Calculated properties

1. karrooite (magnesium dititanate), temperature: 300, carriers: holes, doping: 19: AMSET in r²SCAN mobility of holes at 300 K by AMSET 21 cm²/(V s), Seebeck coefficient with 10¹⁹ holes per cm³ at 300 K by AMSET 470 μV/K, peak power factor with holes at 300 K by AMSET 60.7 μW/(cm K²)